Computed values

- HfZr2Ni4Ge4 [Immm]: r2SCAN field gradient Vzz (Hf) 3.32 ×10²¹ V/m², field gradient's asymmetry (Hf) 0.63, quadrupole coupling size (Hf) 271 MHz, highest NQR line (Hf) 55.6 MHz, field gradient Vzz (Zr) -3.84 ×10²¹ V/m², field gradient's asymmetry (Zr) 0.77
- Sr2Mg3Au4Al [P-4m2]: r2SCAN field gradient Vzz (Sr) 0.24 ×10²¹ V/m², field gradient's asymmetry (Sr) 0.40, quadrupole coupling size (Sr) 1.76 MHz, highest NQR line (Sr) 0.290 MHz, field gradient Vzz (Al) 1.28 ×10²¹ V/m², field gradient's asymmetry (Al) 0.00
- Pt₆ZnGa₈ [R3̄, no. 148]: r2SCAN field gradient Vzz (Zn) 7.55 ×10²¹ V/m², field gradient's asymmetry (Zn) 0.00, quadrupole coupling size (Zn) 22.3 MHz, highest NQR line (Zn) 6.68 MHz
- Sr₂GaSnP [P2₁/m, no. 11]: r2SCAN+rVV10 field gradient Vzz (Ga) 13.3 ×10²¹ V/m², field gradient's asymmetry (Ga) 0.37, quadrupole coupling size (Ga) 55.1 MHz, highest NQR line (Ga) 28.1 MHz, field gradient Vzz (Sn) 6.45 ×10²¹ V/m², field gradient's asymmetry (Sn) 0.93
- FeNi₅Rh₄ [C2/m, no. 12]: r2SCAN field gradient Vzz (Fe) 2.95 ×10²¹ V/m², field gradient's asymmetry (Fe) 0.72
- MgAu₂ [Cmcm, no. 63]: r2SCAN field gradient Vzz (Mg) -0.18 ×10²¹ V/m², field gradient's asymmetry (Mg) 0.34, quadrupole coupling size (Mg) 0.875 MHz, highest NQR line (Mg) 0.257 MHz
- Zr₄FeN₂ [Cmcm, no. 63]: r2SCAN field gradient Vzz (Fe) -4.52 ×10²¹ V/m², field gradient's asymmetry (Fe) 0.51, field gradient Vzz (N) 0.40 ×10²¹ V/m², field gradient's asymmetry (N) 0.79, quadrupole coupling size (N) 0.198 MHz, highest NQR line (N) 0.188 MHz
- AcTaS₄ [I4₁/amd, no. 141]: r2SCAN+rVV10 field gradient Vzz (Ac) -3.30 ×10²¹ V/m², field gradient's asymmetry (Ac) 0.00, field gradient Vzz (Ta) -6.80 ×10²¹ V/m², field gradient's asymmetry (Ta) 0.00, quadrupole coupling size (Ta) 521 MHz, highest NQR line (Ta) 112 MHz
- La₄RhPt₂ [C2/m, no. 12]: r2SCAN field gradient Vzz (Rh) -11.1 ×10²¹ V/m², field gradient's asymmetry (Rh) 0.65
- Mn7SnN2 [P4/mmm]: r2SCAN field gradient Vzz (Sn) 9.42 ×10²¹ V/m², field gradient's asymmetry (Sn) 0.00, field gradient Vzz (N) -0.38 ×10²¹ V/m², field gradient's asymmetry (N) 0.00, quadrupole coupling size (N) 0.188 MHz, highest NQR line (N) 0.141 MHz
- Ti6Co2N [P21/c]: r2SCAN field gradient Vzz (Co) 2.79 ×10²¹ V/m², field gradient's asymmetry (Co) 0.45, quadrupole coupling size (Co) 28.4 MHz, highest NQR line (Co) 5.95 MHz, field gradient Vzz (N) -0.53 ×10²¹ V/m², field gradient's asymmetry (N) 0.46
- SrMg₁₁ [I4₁/amd, no. 141]: r2SCAN field gradient Vzz (Sr) -0.30 ×10²¹ V/m², field gradient's asymmetry (Sr) 0.00, quadrupole coupling size (Sr) 2.19 MHz, highest NQR line (Sr) 0.366 MHz
- BaIn₂Ge₂ [Pnma, no. 62]: r2SCAN field gradient Vzz (Ba) -2.71 ×10²¹ V/m², field gradient's asymmetry (Ba) 0.97, quadrupole coupling size (Ba) 15.5 MHz, highest NQR line (Ba) 8.88 MHz
- Ba₄NiGa₃ [Pmm2, no. 25]: r2SCAN field gradient Vzz (Ni) 2.80 ×10²¹ V/m², field gradient's asymmetry (Ni) 0.38, quadrupole coupling size (Ni) 11.0 MHz, highest NQR line (Ni) 5.61 MHz
- K2MgHgF6 [Fm-3m]: r2SCAN field gradient Vzz (K) 0.00 ×10²¹ V/m², field gradient Vzz (Mg) 0.00 ×10²¹ V/m², field gradient Vzz (Hg) 0.00 ×10²¹ V/m², field gradient Vzz (F) 7.30 ×10²¹ V/m², field gradient's asymmetry (F) 0.00
- Sr₃Y₂O₆ [I4/mmm, no. 139]: r2SCAN field gradient Vzz (Y) 16.1 ×10²¹ V/m², field gradient's asymmetry (Y) 0.00
- Sr2Ni4GeP3 [P-4m2]: r2SCAN field gradient Vzz (Sr) -1.82 ×10²¹ V/m², field gradient's asymmetry (Sr) 0.91, quadrupole coupling size (Sr) 13.5 MHz, highest NQR line (Sr) 2.08 MHz, field gradient Vzz (Ge) -15.1 ×10²¹ V/m², field gradient's asymmetry (Ge) 0.00
- MnNbTe5 [Cmcm]: r2SCAN+rVV10 field gradient Vzz (Mn) -1.42 ×10²¹ V/m², field gradient's asymmetry (Mn) 0.69, quadrupole coupling size (Mn) 11.3 MHz, highest NQR line (Mn) 3.15 MHz, field gradient Vzz (Nb) 1.60 ×10²¹ V/m², field gradient's asymmetry (Nb) 0.40
- RaAl2Sb2O7 [R32]: r2SCAN field gradient Vzz (Sb) -34.5 ×10²¹ V/m², field gradient's asymmetry (Sb) 0.00, quadrupole coupling size (Sb) 452 MHz, highest NQR line (Sb) 136 MHz
- AuSi [Cmcm, no. 63]: r2SCAN field gradient Vzz (Si) 2.83 ×10²¹ V/m², field gradient's asymmetry (Si) 0.68
- AgZn₂GaAl [P2₁/m, no. 11]: r2SCAN field gradient Vzz (Al) 0.31 ×10²¹ V/m², field gradient's asymmetry (Al) 0.77, quadrupole coupling size (Al) 1.10 MHz, highest NQR line (Al) 0.303 MHz
- CaGe₂VO₇ [C2, no. 5]: r2SCAN+U field gradient Vzz (Ca) 4.74 ×10²¹ V/m², field gradient's asymmetry (Ca) 0.82, quadrupole coupling size (Ca) 4.68 MHz, highest NQR line (Ca) 0.930 MHz, field gradient Vzz (Ge) -7.53 ×10²¹ V/m², field gradient's asymmetry (Ge) 0.64
- TiVMo₄ [P4/mmm, no. 123]: r2SCAN field gradient Vzz (Ti) 0.32 ×10²¹ V/m², field gradient's asymmetry (Ti) 0.00, quadrupole coupling size (Ti) 1.90 MHz, highest NQR line (Ti) 0.407 MHz, field gradient Vzz (V) -0.72 ×10²¹ V/m², field gradient's asymmetry (V) 0.00
- Sc6RuCu [I4/mmm]: r2SCAN field gradient Vzz (Ru) -3.51 ×10²¹ V/m², field gradient's asymmetry (Ru) 0.00, quadrupole coupling size (Ru) 39.1 MHz, highest NQR line (Ru) 11.7 MHz, field gradient Vzz (Cu) 0.46 ×10²¹ V/m², field gradient's asymmetry (Cu) 0.00
- PaSiO4 [I41/amd]: r2SCAN field gradient Vzz (Si) -1.89 ×10²¹ V/m², field gradient's asymmetry (Si) 0.00, field gradient Vzz (O) 4.99 ×10²¹ V/m², field gradient's asymmetry (O) 0.32, quadrupole coupling size (O) 3.09 MHz, highest NQR line (O) 0.910 MHz
- Ti3AuIn2 [P4/mmm]: r2SCAN field gradient Vzz (In) -14.6 ×10²¹ V/m², field gradient's asymmetry (In) 0.00, quadrupole coupling size (In) 272 MHz, highest NQR line (In) 45.3 MHz
- SrPtSi [P2₁3, no. 198]: r2SCAN field gradient Vzz (Sr) -1.35 ×10²¹ V/m², field gradient's asymmetry (Sr) 0.00, quadrupole coupling size (Sr) 9.92 MHz, highest NQR line (Sr) 1.65 MHz, field gradient Vzz (Si) 4.10 ×10²¹ V/m², field gradient's asymmetry (Si) 0.00
- Y2PdIn [P4/mmm]: r2SCAN field gradient Vzz (In) 0.79 ×10²¹ V/m², field gradient's asymmetry (In) 0.00, quadrupole coupling size (In) 14.7 MHz, highest NQR line (In) 2.45 MHz
- Y2InP [R-3m]: r2SCAN+rVV10 field gradient Vzz (Y) 1.02 ×10²¹ V/m², field gradient's asymmetry (Y) 0.00, field gradient Vzz (In) -27.3 ×10²¹ V/m², field gradient's asymmetry (In) 0.00, quadrupole coupling size (In) 510 MHz, highest NQR line (In) 84.9 MHz
- ZnSiTeO₆ [P3̄1c, no. 163]: r2SCAN field gradient Vzz (Te) 4.97 ×10²¹ V/m², field gradient's asymmetry (Te) 0.00, field gradient Vzz (O) -11.1 ×10²¹ V/m², field gradient's asymmetry (O) 0.74, quadrupole coupling size (O) 6.90 MHz, highest NQR line (O) 1.90 MHz
- NiRh₂Te₂ [Ibam, no. 72]: r2SCAN field gradient Vzz (Te) 6.76 ×10²¹ V/m², field gradient's asymmetry (Te) 0.68
- Hg₂AsBr [Pmma, no. 51]: r2SCAN+rVV10 field gradient Vzz (As) 5.14 ×10²¹ V/m², field gradient's asymmetry (As) 0.44, quadrupole coupling size (As) 38.6 MHz, highest NQR line (As) 19.9 MHz, field gradient Vzz (Br) 18.4 ×10²¹ V/m², field gradient's asymmetry (Br) 0.30